{"compound": "tetragonal ordered Sr0.75Ca0.25Se", "space_group": "P4/mmm", "system": "n-type carriers", "method": "HSE06 + spin-orbit coupling", "highest power factor over relaxation time (300 K) [×10¹⁰ W/(m K² s)]": 10, "highest power factor over relaxation time (600 K) [×10¹⁰ W/(m K² s)]": 28, "highest power factor over relaxation time (900 K) [×10¹⁰ W/(m K² s)]": 48}